DFT results

We ran PBEsol on CaMg5As4 [P-3m1] and found that its lowest optical-branch frequency at the BZ center (negative for an imaginary mode) is 64.24 1/cm, its direction-averaged CLTE at 300 K is 15.35 10⁻⁶/K, its macroscopic Grüneisen parameter at 300 K is 1.440, its isobaric heat capacity Cp at T = 300 K is 236.3 J/(mol K) and its entropy at 298.15 K is 318.4 J/(mol K).

When the (001) surface of Rh3Ni4 [I4/mmm] (12.2 Å film) is calculated with PBEsol+DMFT, the coefficient of the T-linear term in the electronic heat capacity is 65.415 mJ/(mol K²).

When tetragonal Sc2Pd9Au [P4/mmm, No. 123] is calculated with r2SCAN, the E_above_hull is 18 meV per atom, the cohesive energy is 4.64 eV/atom, the N(EF) is 0.87 per eV per atom, the unrenormalised electronic heat capacity coefficient is 24.7 mJ/(mol K²), the density ρ is 11 g/cm3 and the formation energy with SOC is -0.603 eV/atom.

When amorphous Se74Te20Ge6 is calculated with r2SCAN+rVV10 (remark: a learned potential made the glass), the vibrational entropy at 300 K is 5.46 k_B per atom and the vibrational zero-point energy is 23.0 meV per atom.

We ran r2SCAN on orthorhombic CaGa2Ge [Pnma, No. 62] and found that its E_above_hull is 103 meV per atom, its cohesive energy is 3.30 eV/atom, its N(EF) is 0.22 per eV per atom, its unrenormalised electronic heat capacity coefficient is 2.08 mJ/(mol K²) and its density ρ is 4.93 g/cm3.

When rhombohedral Ni2RhSn4 [R-3m, No. 166] is calculated with r2SCAN, the E_above_hull is 52 meV per atom, the cohesive energy is 4.21 eV/atom, the N(EF) is 0.37 per eV per atom, the unrenormalised electronic heat capacity coefficient is 6.02 mJ/(mol K²), the density ρ is 8.76 g/cm3 and the formation energy with SOC is -0.239 eV/atom.

When Ba4CeIr3O12 [C2/m] is calculated with r2SCAN, the E_above_hull is 0.0 meV per atom, the cohesive energy is 5.65 eV/atom, the N(EF) is 0.33 per eV per atom, the unrenormalised electronic heat capacity coefficient is 15.4 mJ/(mol K²), the density ρ is 8.18 g/cm3 and the formation energy with SOC is -2.283 eV/atom.

When Ca3PdSn3Bi2 [P-62m] is calculated with r2SCAN+rVV10, the E_above_hull is 57 meV per atom, the cohesive energy is 3.63 eV/atom, the N(EF) is 0.42 per eV per atom, the unrenormalised electronic heat capacity coefficient is 8.82 mJ/(mol K²), the density ρ is 6.73 g/cm3 and the formation energy with SOC is -0.673 eV/atom.

We ran PBEsol+DMFT on monoclinic TaVSi6C8 [Pm, No. 6] (+3% axial strain along [100] at fixed cross-section) and found that its coefficient of the T-linear term in the electronic heat capacity is 25.12 mJ/(mol K²).

We ran r2SCAN on orthorhombic Ca4AgSnN2 [Amm2, No. 38] and found that its E_above_hull is 39 meV per atom, its cohesive energy is 3.79 eV/atom, its N(EF) is 0.24 per eV per atom, its unrenormalised electronic heat capacity coefficient is 4.48 mJ/(mol K²), its density ρ is 4.05 g/cm3 and its formation energy with SOC is -0.788 eV/atom.

We ran r2SCAN on SrRuRhAs2 [I-4m2] and found that its E_above_hull is 0.0 meV per atom, its cohesive energy is 4.72 eV/atom, its N(EF) is 0.36 per eV per atom, its unrenormalised electronic heat capacity coefficient is 4.20 mJ/(mol K²) and its density ρ is 7.31 g/cm3.

We ran r2SCAN on tetragonal Zr5MoRh4 [P4/mmm, No. 123] and found that its E_above_hull is 42 meV per atom, its cohesive energy is 6.26 eV/atom, its N(EF) is 0.68 per eV per atom, its unrenormalised electronic heat capacity coefficient is 16.0 mJ/(mol K²) and its density ρ is 8.98 g/cm3.

When tetragonal Ce4YN5 [I4/mmm, No. 139] is calculated with r2SCAN, the E_above_hull is 12 meV per atom, the cohesive energy is 6.13 eV/atom, the N(EF) is 0.82 per eV per atom, the unrenormalised electronic heat capacity coefficient is 19.4 mJ/(mol K²) and the density ρ is 7.44 g/cm3.

We ran r2SCAN on BaAu2GaSn [P4/nmm] and found that its E_above_hull is 0.0 meV per atom, its cohesive energy is 3.63 eV/atom, its N(EF) is 0.54 per eV per atom, its unrenormalised electronic heat capacity coefficient is 6.35 mJ/(mol K²), its density ρ is 9.75 g/cm3 and its formation energy with SOC is -0.644 eV/atom.

When hexagonal CaMgSn [P-62m, No. 189] is calculated with r2SCAN, the Cv(50 K) is 23.7 J/(mol K), the Cv(100 K) is 50.7 J/(mol K), the Cv(200 K) is 67.2 J/(mol K), the Cv(298 K) is 71.1 J/(mol K), the Cv(600 K) is 73.8 J/(mol K) and the Cv(1000 K) is 74.4 J/(mol K).

We ran PET-OMat, anharmonic (SCPH), on a structure that the potential relaxed and DFT didn't on Mn3As [Cmcm] (temperature: 600) and found that its lattice vibrational entropy at T = 600 K (SCPH, ML force field) is 186.0 J/(mol K), its temperature above which the structure is dynamically stable by SCPH with a machine-learning interatomic potential is 0.0 K and its MLIP-based SCPH anharmonicity σ at T = 600 K excluding zero-point fluctuations is 0.34.